Within r2SCAN meta-GGA, α-quartz SiO2 (P3221) is found to have a slope of the CB edge energy vs. temperature at T = 300 K in a fixed cell of -0.37 meV/K, a zero-point renormalization of the conduction band minimum at fixed lattice parameters of -262 meV and a conduction band edge shift at 300 K (fixed lattice) of -324 meV.
BeSnP2 (I-42d) was studied in r2SCAN meta-GGA, where its VBM shift per unit temperature at 300 K excluding lattice expansion equals 0.11 meV/K, its fixed-lattice zero-point renormalisation of the valence band edge equals 34 meV and its valence band edge shift at 300 K (fixed lattice) equals 54 meV.
monoclinic Sr₂Hf₃O₈ (No. 12) was studied in r2SCAN meta-GGA, where its slope of the CB edge energy vs. temperature at T = 300 K in a fixed cell equals -0.28 meV/K, its zero-point renormalization of the conduction band minimum at fixed lattice parameters equals -253 meV and its conduction band edge shift at 300 K (fixed lattice) equals -293 meV.
hexagonal Zr₂N₂S (No. 194) was studied in r2SCAN meta-GGA, where its slope of the CB edge energy vs. temperature at T = 300 K in a fixed cell equals -0.03 meV/K, its zero-point renormalization of the conduction band minimum at fixed lattice parameters equals -54 meV and its conduction band edge shift at 300 K (fixed lattice) equals -56 meV.